Simulation summary

Within r²SCAN, KBeB3N4 (Pmm2) is found to have a cell volume of 121.6 Å³ and a number of formula units Z of 1. monoclinic Mn1 S2 Zn1 (Cm) was studied in GGA-PBEsol, where its cell volume (Z = 2) equals 156.2 Å³. tetragonal V$_5$Si$_3$ (pentavanadium trisilicide) (I4/mcm) was studied in vdW-DF-cx, where its cell volume equals 408.6 Å³, its number of formula units Z equals 4 and its volume per atom equals 12.77 Å³. Within r²SCAN, MnNiCuGe (F-43m) is found to have a cell volume (16 atoms) of 199.8 Å³. Within PBEsol+D3(BJ), cubic Kr (krypton) (Fm-3m) is found to have a cell volume (4 atoms) of 182.6 Å³. Within HSE, tetragonal Ag2 O4 Si1 Zn1 (I-42m) is found to have a cell volume (16 atoms) of 207.5 Å³ and a volume per atom of 12.97 Å³. KLiS (P4/nmm) was studied in GGA-PBEsol, where its cell volume equals 125.2 Å³, its number of atoms in the cell equals 6 and its volume per atom equals 20.87 Å³. stannite Cu$_2$ZnGeTe$_4$ was studied in SevenNet-0 (machine-learned potential), where its cell volume equals 448.8 Å³ and its number of atoms in the cell equals 16. Al2Ru (P-3m1) was studied in GGA-PBE, where its cell volume equals 45.36 Å³, its number of atoms in the cell equals 3 and its volume per atom equals 15.12 Å³. Within r²SCAN, rhombohedral Cu1 I5 Na4 (R-3m) is found to have a cell volume (hexagonal axes) of 932.2 Å³ and a number of atoms in the cell of 30. tetragonal Sb2 W1 (I4/mcm) was studied in GGA-PBEsol, where its cell volume equals 246.8 Å³ and its number of atoms in the cell equals 12. GaIn3As4 (R3m) was studied in DFT-LDA, where its cell volume (hexagonal axes) equals 637.5 Å³ and its number of atoms in the cell equals 24. Within r²SCAN, hexagonal Ag2 Ta1 (P6$_4$22) is found to have a cell volume (9 atoms) of 156.9 Å³. Within r²SCAN, antipolar orthorhombic zirconia is found to have a cell volume (24 atoms) of 271.2 Å³. rhombohedral Al1 Sb4 Y3 (R3m) was studied in MS-PBEl, where its cell volume (hexagonal axes, Z = 3) equals 939.6 Å³. Within GGA-PBE, rhombohedral B1 Li2 N3 Sr2 (R-3m) is found to have a cell volume (hexagonal axes) of 350.2 Å³ and a number of formula units Z of 3. Within PET-OMat-S (machine-learned potential), cubic Au1 Bi1 Sr1 (F-43m) is found to have a cell volume (Z = 4) of 372.2 Å³ and a volume per atom of 31.01 Å³. MnFePdNi (Ama2) was studied in PET-OMat-S (machine-learned potential), where its cell volume (Z = 4) equals 209.8 Å³ and its volume per atom equals 13.11 Å³. Within r²SCAN, hexagonal B2 Co3 Dy1 (P6/mmm) is found to have a cell volume of 63.90 Å³, a number of atoms in the cell of 6 and a volume per atom of 10.65 Å³. Within r²SCAN, rhombohedral Ga3 Li2 Ni2 (R-3m) is found to have a cell volume (hexagonal axes, 21 atoms) of 306.6 Å³. monoclinic In5 N6 Y1 (P2/m) was studied in PET-OMAD-S (machine-learned potential), where its cell volume equals 154.4 Å³ and its number of atoms in the cell equals 12. tetragonal N2 Sc1 Ti1 (P4/mmm) was studied in r²SCAN, where its cell volume equals 41.34 Å³ and its number of atoms in the cell equals 4. monoclinic H4 O9 Sr3 Tc2 (C2) was studied in r2SCAN+rVV10, where its cell volume equals 384.1 Å³, its number of atoms in the cell equals 36 and its volume per atom equals 10.67 Å³. Bi2SbTe3 (P-3m1) was studied in r²SCAN, where its cell volume (Z = 1) equals 195.1 Å³.